half-Heusler ZrIrAs by PET-OMAD -> thermal pressure coefficient at 300 K from a machine-learning potential 3.78 MPa/K